Computed values

formula & symmetry & functional & binding energy of the lowest singlet exciton by the Bethe-Salpeter equation [eV] & height of the lowest singlet exciton above the lowest triplet [meV] & best-polarised oscillator strength of the first bright exciton [per nm³] & total oscillator strength of the first bright exciton [per nm³] & separation of the lowest singlet from the first that isn't dark [meV] & height of the first bright exciton above the lowest singlet [meV] \\
\hline
Zn$_4$B$_6$O$_{13}$ & #217 & the Bethe-Salpeter equation (on r2SCAN's bands) & 0.855 & 301.3 & 3.19 & 3.19 & 0.000 & 0.000 \\